{"formula": "hexagonal Mn₃Co₃AsSbP", "sg": "P6̄", "xc": "MACE-MPA-0 (machine-learned potential)", "cell volume V (Z = 1) [Å³]": 119.7, "volume per atom [Å³]": 13.30}
{"formula": "hexagonal La₂BiAlO₆ (lanthanum bismuth aluminum oxide)", "sg": "P6̄m2", "xc": "r2SCAN meta-GGA", "unit cell volume [Å³]": 157.8, "number of atoms in the cell": 10}
{"formula": "Cu2Sb-type manganese aluminum germanide", "sg": "P4/nmm", "xc": "GGA-PBEsol", "cell volume V (Z = 2) [Å³]": 86.22}
{"formula": "tetragonal Ba₃Hf₂SnO₉ (barium hafnium tin oxide)", "sg": "P4/mmm", "xc": "MACE-MPA-0 (machine-learned potential)", "unit cell volume [Å³]": 221.9, "number of atoms in the cell": 15}
{"formula": "orthorhombic Cs₂Te₂ (cesium telluride)", "sg": "Cmmm", "xc": "r2SCAN+rVV10", "volume of the unit cell (8 atoms) [Å³]": 353.6, "volume per atom [Å³]": 44.20}
{"formula": "trigonal Co₂AlSi₂ (cobalt aluminum silicide)", "sg": "P3̄m1", "xc": "OFR2", "cell volume V (Z = 1) [Å³]": 60.00, "volume per atom [Å³]": 12.00}
{"formula": "orthorhombic Tl₂PdF₃Br", "sg": "Amm2", "xc": "r2SCAN+SOC", "cell volume V (14 atoms) [Å³]": 308.4}
{"formula": "rhombohedral LaHCl", "sg": "R3̄m", "xc": "r2SCAN+rVV10", "unit-cell volume (hexagonal axes) [Å³]": 400.5, "number of atoms in the cell": 18}
{"formula": "orthorhombic intermetallic MoTaNbAl₉", "sg": "Fmm2", "xc": "GGA-PBEsol", "cell volume V [Å³]": 736.6, "number of formula units Z": 4, "volume per atom [Å³]": 15.35}
{"formula": "L12 NbZn₃", "xc": "r2SCAN meta-GGA", "cell volume (4 atoms) [Å³]": 59.36}
{"formula": "tetragonal intermetallic LiZn₂GaAl", "sg": "I4̄m2", "xc": "vdW-DF-C09", "unit-cell volume [Å³]": 174.2, "number of formula units Z": 2, "volume per atom [Å³]": 17.42}
{"formula": "Zr2Mo3Co", "sg": "P63/mmc", "xc": "r2SCAN meta-GGA", "cell volume (12 atoms) [Å³]": 206.4}
{"formula": "LaOs2Hg2C", "sg": "P4/mmm", "xc": "GGA-PBEsol", "volume of the conventional unit cell (6 atoms) [Å³]": 108.1}
{"formula": "orthorhombic InAl₃N₄ (indium aluminum nitride)", "sg": "Amm2", "xc": "PET-OMat-S (machine-learned potential)", "unit-cell volume [Å³]": 190.6, "number of formula units Z": 2}
{"formula": "1T-niobium ditelluride", "xc": "optB86b-vdW", "volume of the conventional unit cell [Å³]": 79.35, "number of formula units Z": 1, "volume per atom [Å³]": 26.45}
{"formula": "alpha-tellurium dioxide", "xc": "PBE+D3", "unit cell volume (Z = 4) [Å³]": 181.6, "volume per atom [Å³]": 15.14}
{"formula": "orthorhombic intermetallic Mg₅AgGa₂", "sg": "Pbam", "xc": "r2SCAN meta-GGA", "unit-cell volume [Å³]": 307.2, "number of formula units Z": 2, "volume per atom [Å³]": 19.20}
{"formula": "HfCo2Si2", "sg": "I4/mmm", "xc": "r2SCAN meta-GGA", "volume of the unit cell [Å³]": 130.7, "number of formula units Z": 2}
{"formula": "BaSrPt2Ge6", "sg": "Amm2", "xc": "HSE06 hybrid DFT", "unit cell volume (20 atoms) [Å³]": 420.5}
{"formula": "cubic Ba₂ZrTiO₆ (barium zirconium titanium oxide)", "sg": "Fm3̄m", "xc": "PET-MAD-S 1.6+D3(BJ) (machine-learned potential)", "conventional cell volume (40 atoms) [Å³]": 544.1}
{"formula": "chalcopyrite CuBSe₂", "xc": "GGA-PBEsol", "volume of the conventional unit cell [Å³]": 264.6, "number of formula units Z": 4}
{"formula": "monoclinic TiSbCO₅", "sg": "C2/m", "xc": "r2SCAN+U+rVV10", "cell volume [Å³]": 390.4, "number of atoms in the cell": 32, "volume per atom [Å³]": 12.20}
{"formula": "monoclinic Li₂Tl₂SiS₆", "sg": "Cc", "xc": "r2SCAN+SOC", "cell volume V [Å³]": 1003, "number of formula units Z": 4, "volume per atom [Å³]": 22.81}
{"formula": "orthorhombic ZrW₂C₃ (zirconium tungsten carbide)", "sg": "Immm", "xc": "GGA-PBEsol", "cell volume (Z = 2) [Å³]": 131.0}
{"formula": "triclinic SnSiGe₂O₈", "sg": "P1̄", "xc": "MACE-MPA-0 (machine-learned potential)", "volume of the conventional unit cell (12 atoms) [Å³]": 119.2}
{"formula": "monoclinic La₄AuSeS₂", "sg": "P2/m", "xc": "r2SCAN+rVV10", "unit cell volume (Z = 1) [Å³]": 217.0}
{"formula": "TaW", "sg": "Fd-3m", "xc": "BEEF-vdW", "unit cell volume [Å³]": 272.8, "number of atoms in the cell": 16, "volume per atom [Å³]": 17.05}
{"formula": "cubic TiMnRhGe (titanium manganese rhodium germanide)", "sg": "F4̄3m", "xc": "DFT-LDA", "cell volume [Å³]": 201.3, "number of atoms in the cell": 16}
{"formula": "monoclinic LiTaS₃ (lithium tantalum sulfide)", "sg": "C2/m", "xc": "r2SCAN meta-GGA", "conventional cell volume (20 atoms) [Å³]": 401.0}
{"formula": "Na3AgBr3I", "sg": "Pm-3m", "xc": "vdW-DF-cx", "unit cell volume [Å³]": 219.4, "number of formula units Z": 1}
{"formula": "rhombohedral magnesium tin nitride", "sg": "R3̄m", "xc": "revTPSS", "conventional cell volume (hexagonal axes) [Å³]": 183.9, "number of atoms in the cell": 12}
{"formula": "monoclinic intermetallic BaCa₇Pb₁₆", "sg": "Pm", "xc": "HISS", "volume of the unit cell [Å³]": 769.7, "number of formula units Z": 1, "volume per atom [Å³]": 32.07}